Computed values

Ni₂Mg₃Sc₂ (Cmmm) / r2SCAN with the coupling to phonons / linear specific heat coefficient γel (r2SCAN, incl. any SOC correction) 10.64 mJ/(mol K²)